Computed values

strontium hydride bromide (SrHBr) (#129) by PBEsol's harmonic phonons → signed zero-point correction to the bandgap without lattice expansion -217 meV, electron–phonon renormalisation of the band gap at room temperature without thermal expansion -353 meV